DFT results

When the tetragonal Fe5Zn4 (210) surface (#139) is calculated with r2SCAN meta-GGA, the electron work function is 4.16 eV.
We ran DFT-LDA on the hexagonal yttrium disilicide (11-22) surface (#191) and found that its electron work function is 4.06 eV. Experimentally, YSi2 (phase not stated) has a work function of 3 eV.
We ran r2SCAN meta-GGA on the tetragonal Ba9In4 (001) surface (#87) (terminated by Ba9In4 over Ba9In4) and found that its electron work function is 2.53 eV.
When the orthorhombic Co4Ni (010) surface (#71) (3.5 Å thick film) is calculated with TM, the electron work function is 4.74 eV.
When the rhombohedral Bi2Sb2Te3 (10-17) surface (#166) is calculated with r2SCAN+rVV10, the electron work function is 4.21 eV.
We ran r2SCAN meta-GGA on the tetragonal NbV3Re4 (104) surface (#139) and found that its electron work function is 4.15 eV.
We ran r2SCAN meta-GGA on the cubic Rh3In3Ge4 (110) surface (#229) and found that its electron work function is 4.19 eV.
When the tetragonal Ta4MoFe (001) surface (#123) is calculated with r2SCAN meta-GGA, the electron work function is 4.27 eV.